Simulation summary

r²SCAN+rVV10 run on ZrMo2SnSe8 (space group P2/m) finished: cell volume = 278.9 Å³, number of formula units Z = 1, volume per atom = 23.24 Å³
r2SCAN meta-GGA run on Rb2NaBi (space group P63/mmc) finished: cell volume V = 349.1 Å³, number of formula units Z = 2, volume per atom = 43.64 Å³